{"compound": "Co4MnVSi2", "space_group": "R-3m, No. 166", "method": "r2SCAN", "remark": "74% if the elements aren't told apart", "surface area fraction of the dominant form on the equilibrium crystal shape [%]": 37}
{"compound": "Fe3Mn13", "space_group": "Amm2, No. 38", "method": "r2SCAN", "remark": "52% if the elements aren't told apart", "surface area fraction of the dominant form on the equilibrium crystal shape [%]": 39}